Computed values

[PET-OMat-S (machine-learned potential)] VTiS2 (P-31m, no. 162): unit cell volume = 169.1 Å³, number of atoms in the cell = 12, volume per atom = 14.09 Å³
[r2SCAN+D4] β-gallium monosulfide (P63/mmc, no. 194): unit cell volume = 172.6 Å³, number of formula units Z = 4
[r2SCAN] Cu8GeS6 (Pna21): unit cell volume = 973.8 Å³, number of atoms in the cell = 60
[r2SCAN] RhCo2Hf3 (Cmmm, no. 65): unit cell volume = 197.2 Å³, number of atoms in the cell = 12, volume per atom = 16.43 Å³
[PET-OMat-S (machine-learned potential)] Al2In3PAs4 (Cm, no. 8): unit cell volume = 526.5 Å³, number of formula units Z = 2, volume per atom = 26.32 Å³
[r2SCAN+rVV10] Mg5TeSe4 (I-4m2, no. 119): unit cell volume = 547.8 Å³, number of atoms in the cell = 20
[LAK] GaSrSiH (P3m1, no. 156): unit cell volume = 77.40 Å³, number of atoms in the cell = 4, volume per atom = 19.35 Å³
[r2SCAN+rVV10] BaCu2S2 (I4/mmm): unit cell volume = 187.9 Å³, number of formula units Z = 2, volume per atom = 18.79 Å³
[r2SCAN] Al2MnMg (P4/nmm, no. 129): unit cell volume = 129.0 Å³, number of formula units Z = 2
[r2SCAN] zinc-blende aluminium arsenide (F-43m, no. 216): unit cell volume = 182.9 Å³, number of formula units Z = 4
[MACE-MPA-0 (machine-learned potential)] SiSn (Pmma, no. 51): unit cell volume = 108.9 Å³, number of formula units Z = 2, volume per atom = 27.22 Å³
[r2SCAN] NiBaLiGe (Cmcm, no. 63): unit cell volume = 447.5 Å³, number of formula units Z = 4
[PBEsol] CuIn2 (Fm-3m): unit cell volume = 245.7 Å³, number of atoms in the cell = 12
[optB86b-vdW] Al5CoTa (P4/mmm, no. 123): unit cell volume = 107.0 Å³, number of atoms in the cell = 7
[LDA] Sc2GaInN4 (R3m, no. 160): unit cell volume (hexagonal axes) = 323.4 Å³, number of formula units Z = 3
[HSE06] Ru4Zr2TiGe2Si2 (Immm, no. 71): unit cell volume (22 atoms) = 342.0 Å³, volume per atom = 15.54 Å³
[r2SCAN] NiMnSi (F-43m, no. 216): unit cell volume = 162.1 Å³, number of atoms in the cell = 12
[r2SCAN] Ag3PdCa3 (C2/m, no. 12): unit cell volume (Z = 4) = 684.0 Å³
[r2SCAN] Li25K4 (I-43m, no. 217): unit cell volume = 1602 Å³, number of formula units Z = 2
[r2SCAN+rVV10] VZr2Se3Te3 (P3m1, no. 156): unit cell volume = 240.5 Å³, number of formula units Z = 1
[r2SCAN] AgPd7 (Fm-3m, no. 225): unit cell volume (32 atoms) = 487.0 Å³
[PBEsol] HgCd5S3Se3 (Cm, no. 8): unit cell volume (Z = 2) = 638.5 Å³
[PET-OMAD-S (machine-learned potential)] wurtzite cadmium(II) telluride (P63mc, no. 186): unit cell volume = 137.1 Å³, number of formula units Z = 2, volume per atom = 34.27 Å³
[MACE-MPA-0 (machine-learned potential)] AlB3N4 (Amm2, no. 38): unit cell volume (16 atoms) = 114.9 Å³